DFT results

r2SCAN predicts that CuB2AsS2 in I-4m2 has a density of 4.40 g/cm³, an energy above competing phases of 103 meV/atom and a cohesive energy of 4.39 eV/atom. r2SCAN predicts that ErB2C2 in P4/mbm has a density of 7.15 g/cm³, an energy above competing phases of -25 meV/atom and a states at Fermi level of 0.17 per eV per atom. r2SCAN, from the optical spectrum predicts that Bi2SnTe2 in R-3m has a plasma energy of the free electrons of 3.95 eV. r2SCAN gives Ca1 Cd1 Mn2 O6 in Pmn2_1, No. 31 a volume of 10.2 Å³/atom. r2SCAN+rVV10 predicts that Bi1 Li3 S3 in Pmn2_1, No. 31 (remark: or more) has an electron mass in the heaviest direction of 50 mₑ. r2SCAN+U predicts that Co1 F1 I5 Th1 in P1, No. 1 has a largest atomic moment of 2.57 μB, a magnetisation of 0.00 T and a lead of parallel spins over the best other order of -1 meV per magnetic atom. r2SCAN gives CeSiO4 in I41/amd a mean lattice thermal conductivity with one isotope of each element at 300 K by the Boltzmann equation in r2SCAN of 11.19 W/(m K) and a share of the heat-carrying phonons' scattering that is by four-phonon collisions at 300 K by the Boltzmann equation in r2SCAN of 5 %. r2SCAN+rVV10 predicts that Ag1 Au1 S1 in Cmme, No. 67 has a net magnetic moment of 0.00 μB/atom. PBE gives B3 Ir1 Ru2 Ta3 in Pmma, No. 51 a shear modulus of 140.4 GPa and a Young's modulus of 363 GPa. LDA predicts that Au1 Ti1 in P-6m2, No. 187 (3 + 3 superlattice) has a density of states within about 0.4 eV of the Fermi level of 0.893 states/eV per atom. r2SCAN predicts that Ag1 Li1 Sr1 Te2 in P3m1, No. 156 has an electronic permittivity by r2SCAN of 6.40. PBEsol gives Al16 Co7 Li6 in Fm-3m, No. 225 a density of 3.67 g/cm³ and a states at Fermi level of 0.49 per eV per atom.